- TaGaO4 (Immm, no. 71): r2SCAN meta-GGA electron effective mass m* 1.19 m_e
- K8O3Br2 (C2/m): r2SCAN+rVV10 electron effective mass m* 0.48 m_e
- Rb3CsS2 (P-4m2, no. 115): TASK electron effective mass m* 0.42 m_e
- MoY2Sr3O9 (P-3m1, no. 164): r2SCAN-L electron effective mass m* 0.88 m_e
- Ga4SnSb2Se (I-42m): r2SCAN+rVV10 electron effective mass m* 0.05 m_e
- InSiTe3, sheet, -1.5% biaxial strain in its plane: r2SCAN meta-GGA electron effective mass m* 0.35 m_e
- C16H11Cl2NO4 (P-1, no. 2): r2SCAN+rVV10 electron effective mass m* 13.00 m_e
- SnSrN2O8 (C2/m, no. 12): r2SCAN+D3(BJ)-ATM electron effective mass m* 0.66 m_e
- ZrAl2PbO6 (R32, no. 155): r2SCAN meta-GGA electron effective mass m* 1.32 m_e
- C5H6N2S5 (P-1): OFR2 electron effective mass m* 1.43 m_e
- Pb3I4Br2 (R-3m, no. 166): r2SCAN+rVV10 electron effective mass m* 0.46 m_e
- DyBa2TlS5 (Cmc21, no. 36): r2SCAN+rVV10 electron effective mass m* 0.27 m_e